According to DFT (r2SCAN), the (010) surface of Ti6Ge5 (space group Ibam) has an adsorption energy E_ads of O at the r2SCAN level of -2.833 eV.